Calculated properties

With r2SCAN, we obtain for Ba<sub>3</sub>In<sub>9</sub>Bi<sub>2</sub> (Immm, #71) a unit cell volume (Z = 2) of 884.2 Å³.
Calculations on BaCuScTe<sub>3</sub> (Cmcm, #63) with r²SCAN+rVV10 yield a unit cell volume (Z = 4) of 695.5 Å³.
Calculations on ScAl<sub>2</sub>In (P4/mmm, #123) with PBE yield a conventional cell volume of 76.38 Å³, a number of atoms in the cell of 4 and a volume per atom of 19.10 Å³.
Calculations on VTc<sub>3</sub>Ru<sub>2</sub>Rh<sub>2</sub> (Pmm2, #25) with r2SCAN yield a unit cell volume (Z = 1) of 109.8 Å³.
With MACE-MPA-0 (machine-learned potential), we obtain for NiAu5Cu6 (Cmmm) a cell volume (Z = 2) of 348.5 Å³ and a volume per atom of 14.52 Å³.
With r²SCAN+rVV10, we obtain for Mg<sub>2</sub>Al<sub>2</sub>Te<sub>4</sub>Se (P-3m1, #164) a unit cell volume (Z = 1) of 255.8 Å³.
Calculations on KMnF4 (P-1) with PBEsol yield a unit-cell volume (6 atoms) of 91.50 Å³ and a volume per atom of 15.25 Å³.
Calculations on Mg2BN2Cl (C2/c) with PBEsol0 yield a volume of the unit cell of 351.1 Å³, a number of atoms in the cell of 24 and a volume per atom of 14.63 Å³.
With r²SCAN+rVV10, we obtain for Ti<sub>8</sub>Fe<sub>6</sub>CoIr (I4/mmm, #139) (remark: doubtful) a cell volume (32 atoms) of 422.1 Å³.
With r2SCAN, we obtain for MoVC<sub>2</sub> (P-3m1, #164) a conventional cell volume of 39.60 Å³ and a number of formula units Z of 1.
With PET-OMat-S (machine-learned potential), we obtain for Ga<sub>3</sub>Al<sub>3</sub>N<sub>5</sub>As (Cm, #8) a unit-cell volume (24 atoms) of 306.3 Å³ and a volume per atom of 12.76 Å³.
Calculations on CaPt<sub>3</sub>P<sub>2</sub>F<sub>2</sub> (C2/m, #12) with r2SCAN yield a unit cell volume (Z = 8) of 1024 Å³.
With PET-OMat-S (machine-learned potential), we obtain for VMnO3 (R32) a conventional cell volume (hexagonal axes) of 331.4 Å³, a number of atoms in the cell of 30 and a volume per atom of 11.05 Å³.
Calculations on wurtzite CdTe (P6<sub>3</sub>mc, #186) with TM yield a unit cell volume (Z = 2) of 137.7 Å³ and a volume per atom of 34.42 Å³.
With LDA, we obtain for Cd3ZnS2Se2 (Cm) a volume of the conventional unit cell (16 atoms) of 393.0 Å³.
Calculations on SrBe<sub>2</sub>F<sub>6</sub> (P2, #3) with r²SCAN0 yield a cell volume V (9 atoms) of 111.5 Å³ and a volume per atom of 12.39 Å³.
Calculations on NaNiCo<sub>2</sub>F<sub>8</sub> (Cmmm, #65) with r²SCAN+U yield a unit cell volume of 280.6 Å³, a number of formula units Z of 2 and a volume per atom of 11.69 Å³.
With BLYP, we obtain for Cs2CdGe3Se8 (P212121) (remark: it relaxed far from the starting structure) a cell volume of 2239 Å³ and a number of atoms in the cell of 56.
Calculations on MgCN<sub>2</sub> (R-3m, #166) with HSE06 yield a unit-cell volume (hexagonal axes, Z = 3) of 130.9 Å³ and a volume per atom of 10.91 Å³.
With r2SCAN, we obtain for LaMgGeF (P4/nmm, #129) a unit-cell volume (8 atoms) of 160.9 Å³ and a volume per atom of 20.11 Å³.
With r2SCAN, we obtain for BeSi<sub>3</sub>H<sub>6</sub> (P-1, #2) a volume of the conventional unit cell (Z = 2) of 313.2 Å³ and a volume per atom of 15.66 Å³.
With EAM (force field), we obtain for Ta<sub>2</sub>Ag<sub>3</sub>W<sub>3</sub> (R-3m, #166) a volume of the unit cell (hexagonal axes, 24 atoms) of 408.4 Å³.
Calculations on Bi<sub>2</sub>S<sub>3</sub> (Pnma, #62) with HSE06+D3 yield a volume of the conventional unit cell (20 atoms) of 472.4 Å³ and a volume per atom of 23.62 Å³.
Calculations on SrCa3Ge2S8 (C2) with HSE06 yield a volume of the conventional unit cell (28 atoms) of 721.0 Å³ and a volume per atom of 25.75 Å³.
With PBEsol, we obtain for AlIn<sub>3</sub>Ga<sub>4</sub>P<sub>6</sub>Sb<sub>2</sub> (Pm, #6) a unit cell volume of 386.1 Å³ and a number of atoms in the cell of 16.
Calculations on Ta2NbAu (P4/mmm) with r²SCAN+SOC yield a volume of the conventional unit cell (4 atoms) of 70.76 Å³.
Calculations on AuCd-type MoIr with PBEsol yield a unit cell volume (Z = 2) of 58.16 Å³.
Calculations on rock-salt BaSe (Fm-3m) with rVV10 yield a cell volume (8 atoms) of 295.3 Å³ and a volume per atom of 36.91 Å³.
With r2SCAN, we obtain for MgCo<sub>4</sub>Ga<sub>3</sub> (R-3m, #166) a cell volume (hexagonal axes, Z = 3) of 282.6 Å³.
Calculations on GeSi<sub>3</sub>C (C2/m, #12) with PBE yield a unit cell volume of 326.4 Å³ and a number of formula units Z of 4.
Calculations on Rh<sub>3</sub>P<sub>2</sub> (P-4m2, #115) with MACE-MPA-0 (machine-learned potential) yield a cell volume V (Z = 1) of 72.28 Å³.
With PBEsol, we obtain for TaTiV2Pd12 (I4/mmm) a unit cell volume (32 atoms) of 463.3 Å³.